Simulation summary

Task: estimate the r²SCAN result for CaHg2F6 (space group P-31m).
Answer: unit cell volume 142.8 Å³ and number of formula units Z 1